Simulation summary

With DFT (PBEsol), we obtain for Nb_Si (6-fold site) in γ-Si3N4 (Fd-3m) (Nb doping level: 16.7%) (remark: doubtful: the moment doesn't fit the electron count, so bands are partly filled on this k-mesh) a net spin moment of the cell of 0.645 μB and a largest spin moment on one atom of 0.306 μB.

With Hartree-Fock, we obtain for Cu_Sn in 4H-SnS2 (P6_3mc) (substituted fraction x = 1/8) a net spin moment of the cell of 1 μB and a largest spin moment on one atom of 1.051 μB.

With DFT (r2SCAN), we obtain for neutral v_As in As1 In2 P1 (P3m1) (36 atoms/cell) (remark: doubtful) a net spin moment of the cell of 0.247 μB and a largest spin moment on one atom of 0.022 μB.

With DFT (r2SCAN), we obtain for neutral v_Ga (next to 1 Ga and 3 P) in As1 Ga3 P2 (C2/m) (36 atoms/cell) (remark: doubtful) a net spin moment of the cell of 0.335 μB and a largest spin moment on one atom of 0.056 μB.

Calculations on P_S in F1 O4 Rb1 S1 (P-1) (P doping level: 16.7%) with DFT (r2SCAN) yield a net spin moment of the cell of 1 μB and a largest spin moment on one atom of 0.363 μB.

Calculations on Au substituting for Hg in Rb6HgS4 (P63mc) (1 in 4) with DFT (PBEsol) yield a net spin moment of the cell of 1 μB and a largest spin moment on one atom of 0.236 μB.

Calculations on Mo_Si in monoclinic Cu2SiS3 (substituted fraction x = 1/6) with mTASK yield a net spin moment of the cell of 2 μB and a largest spin moment on one atom of 1.812 μB.